When the 1L BiOBr/TiN(100) interface is calculated with r²SCAN+rVV10 with HSE06 band edges (remark: this method failed a lab check: a barrier's change between two contacts, against spectra), the hole barrier height is 3.84 eV.